DFT results

- FePt2Cd (P4/mmm): HSE06 volume 15.7 Å³ per atom